First-principles data

When orthorhombic Nd₂WO₆ (#19) is calculated with r²SCAN (remark: 4f levels left out), the gap slope with pressure is 4.5 meV/GPa, the calculated gap slope with log volume is -0.59 eV, the calculated least direct gap slope with log volume is -0.19 eV and the hydrostatic bulk modulus is 133 GPa.